First-principles data

When MoB2P4 (P6_3/mmc) is calculated with r2SCAN, the unit cell volume is 190.7 Å³ and the number of atoms in the cell is 14.
When zinc-blende aluminium phosphide (F-43m) is calculated with PBEsol, the unit cell volume (Z = 4) is 163.7 Å³.
When ordered W0.25Mo0.75Se2 (P-6m2) is calculated with optB86b-vdW, the unit cell volume is 246.3 Å³ and the number of atoms in the cell is 12.
When TiCoFrOF5 (Imma) is calculated with r²SCAN+U, the unit cell volume is 567.4 Å³ and the number of formula units Z is 4.
We ran PBEsol on La2AsSb (P4/mmm) and found that its unit cell volume is 124.5 Å³ and its number of formula units Z is 1.
We ran PBEsol on WZrCu2O6 (R-3) and found that its unit cell volume (hexagonal axes) is 334.3 Å³ and its number of formula units Z is 3.
We ran r2SCAN on Zn2PtMgBa (Imm2) and found that its unit cell volume (Z = 2) is 225.3 Å³ and its volume per atom is 22.53 Å³.
We ran r2SCAN on CuPt2Ag (Pmmm) and found that its unit cell volume (Z = 1) is 59.60 Å³ and its volume per atom is 14.90 Å³.
When Ti4MoBi2 (I4/mcm) is calculated with r2SCAN, the unit cell volume is 584.9 Å³ and the number of formula units Z is 4.
When CdZrIrNi (F-43m) is calculated with r²SCAN-L, the unit cell volume (Z = 4) is 265.7 Å³.
We ran LDA on Pb2SSe (I41/amd) and found that its unit cell volume (16 atoms) is 426.9 Å³ and its volume per atom is 26.68 Å³.
When ordered Hf1.5Zr1.5O (P1) is calculated with r2SCAN, the unit cell volume is 139.9 Å³ and the number of atoms in the cell is 8.
When silicon(IV) sulfide (SiS2) (P4_2/nmc) is calculated with r²SCAN+D3(BJ), the unit cell volume is 124.2 Å³ and the number of formula units Z is 2.
We ran EAM (force field) on Pd9Fe (P-6m2) and found that its unit cell volume is 145.3 Å³, its number of formula units Z is 1 and its volume per atom is 14.53 Å³.
When AlGaAg2Se4 (I-4) is calculated with HSEsol, the unit cell volume is 385.0 Å³ and the number of formula units Z is 2.
When Au5W (P-62m) is calculated with r2SCAN, the unit cell volume is 102.5 Å³ and the number of formula units Z is 1.
When Fe3CuO6 (Ia-3) is calculated with HSE06, the unit cell volume (80 atoms) is 812.8 Å³.
We ran HSE06+D3 on YSeCl (Pmmn) and found that its unit cell volume (6 atoms) is 175.4 Å³.
We ran r2SCAN on Pr5GeSi2 (I4/mcm) and found that its unit cell volume is 881.9 Å³ and its number of atoms in the cell is 32.
When ThP2 (Pnma) is calculated with r²SCAN+rVV10, the unit cell volume is 261.6 Å³ and the number of formula units Z is 4.
When CuAgCo (C2/m) is calculated with r2SCAN, the unit cell volume is 160.2 Å³ and the number of formula units Z is 4.
When Sc2NbVMg4Sb4 (C222) is calculated with PET-OMat-S (machine-learned potential), the unit cell volume is 519.2 Å³ and the number of formula units Z is 2.
We ran r2SCAN on Zr2Hf2N3 (C2/m) and found that its unit cell volume (14 atoms) is 189.4 Å³.
When Si2GeO6 (C2) is calculated with r2SCAN, the unit cell volume is 233.0 Å³, the number of formula units Z is 2 and the volume per atom is 12.95 Å³.